Computed values

r²SCAN predicts that Cu2Ba4AsP (P2/m) (remark: without LO-TO splitting) has a highest zone-center phonon of 196 cm⁻¹. r2SCAN+U predicts that Co2SrO4 (P21/m) (evaluated at temperature T = 300 K) has a lattice thermal conductivity within one 100 nm grain (a) of 21 W/(m K), a lattice thermal conductivity within one 100 nm grain (b) of 14 W/(m K) and a lattice thermal conductivity within one 100 nm grain (c) of 5.7 W/(m K). r2SCAN+U gives FeSr2BaO5 (Immm) (remark: has imaginary modes; without LO-TO splitting) a highest zone-center phonon of 539 cm⁻¹. r²SCAN predicts that In3Cu2La3 (C2/m) has a permittivity at 633 nm (ε1) of -5.2 and a permittivity at 633 nm (ε2) of 21. r2SCAN+rVV10 gives an orthorhombic ZrPtGe(100)/cubic CaO(100) stack a shortest distance across of 2.14 Å and an interface dipole of 3.02 eV. r2SCAN+rVV10 gives a hexagonal Re(10-10)/trigonal Sm2O2S(01-11) stack a shortest distance across of 2.03 Å and an interface dipole of 1.75 eV. r²SCAN predicts that SnRh4Sb (Cmcm) has a permittivity at 633 nm (ε1) of -2.8 and a permittivity at 633 nm (ε2) of 30. r2SCAN+rVV10 gives a cubic NaBr(110)/tetragonal CuInSe2(110) stack a work of separation of 0.579 J/m², a shortest distance across of 2.74 Å and an interface dipole of -1.07 eV. r²SCAN gives Au2PdMg (P4/mmm) a phonon energy below which half of the resistivity at 77 K lies of 9.8 meV. r²SCAN gives Mn2NbHf (P4/mmm) a states at Fermi level with spin-orbit coupling of 0.52 per eV per atom and a cohesive energy with spin-orbit coupling of 4.73 eV/atom. GGA-PBEsol predicts that Ag2SCl6 (C2/m) (remark: without LO-TO splitting) has a highest zone-center phonon of 304 cm⁻¹. HSE06 + spin-orbit coupling gives holes in SrGaSbO (P63mc) a Seebeck coefficient at 900 K (doping 1e+18 per cm³) of 531 μV/K, a Seebeck coefficient at 900 K (doping 1e+19 per cm³) of 335 μV/K and a Seebeck coefficient at 900 K (doping 1e+20 per cm³) of 155 μV/K.